Computed values

r²SCAN gives F on O's site next to Hf on Si's site in alpha-quartz SiO2 (space group P3221) a (1+/1-) level relative to the valence band maximum of 4.30 eV.
r²SCAN predicts that ZrNi2B2 (space group I4/mmm) has a mean atoms-in-molecules (AIM) basin volume for Zr of 11.6 Å³, a mean atoms-in-molecules (AIM) basin volume for Ni of 10.7 Å³ and a mean atoms-in-molecules (AIM) basin volume for B of 9.2 Å³.
r²SCAN gives Hf3NiAl2N (space group Fd-3m, #227) a position of the reflectivity dip of 400 nm and a reflectance R(λ_dip) of 36 %.
r²SCAN+rVV10 predicts that the Ir (111)–BaWO4 (001) interface (remark: this method failed a lab check: a work of adhesion's change between two substrates) has an interfacial work of separation of 0.75 J/m2, a metal–substrate work of adhesion W_a (not exceeding 2σ_metal) of 0.75 J/m2 and a contact angle (CA) of 138 degrees.
r²SCAN gives NiCoCr4S8 (space group F-43m, #216) a Ni RMS displacement per axis at 0 K of 0.044 Å, a Co RMS displacement per axis at 0 K of 0.043 Å, a Cr RMS displacement per axis at 0 K of 0.042 Å and a S RMS displacement per axis at 0 K of 0.048 Å.
r²SCAN predicts that Sr3ScInSb4 (space group P2/m) has a calculated E_g^dir of 0.58 eV.
PBEsol gives half-Heusler ZrRuTe (+1.6% axial strain in the [111] direction) a wavenumber of the lowest-lying optical phonon at the Brillouin zone centre (negative if imaginary) of 179.9 1/cm.
r²SCAN predicts that YMn2Ge2 (space group I4/mmm, #139) has a main component V_zz of the EFG tensor at Y of -1.50 ×10²¹ V/m², an Y quadrupolar asymmetry parameter η_Q of 0.00, a main component V_zz of the EFG tensor at Mn of -0.18 ×10²¹ V/m², a Mn quadrupolar asymmetry parameter η_Q of 0.67, a modulus of the manganese nuclear quadrupole coupling e²Qq/h of 1.47 MHz and a highest Mn NQR frequency of 0.411 MHz.
PBEsol gives NiPd3Cu2 (space group P-3m1) a compression modulus of 191 GPa.
r²SCAN+rVV10 predicts that BaPd (010) on top of BAs (110) has a minimum distance across the interface d_min of 2.72 Å and an interfacial dipole shift of -2.53 eV.
HSE06 + spin-orbit coupling gives electrons in the conduction band of Li2TeO4 (lithium tellurate) (space group P4122, #91) a Seebeck coefficient S at T = 900 K and doping concentration 1e+18 cm⁻³ of -576 uV/K, a Seebeck coefficient S at T = 900 K and doping concentration 1e+19 cm⁻³ of -378 uV/K, a Seebeck coefficient S at T = 900 K and doping concentration 1e+20 cm⁻³ of -191 uV/K and a Seebeck coefficient S at T = 900 K and doping concentration 1e+21 cm⁻³ of -56 uV/K.
PBEsol gives ZrGaTl2 (space group I4/mmm, #139) an E_form of -0.1 eV atom⁻¹.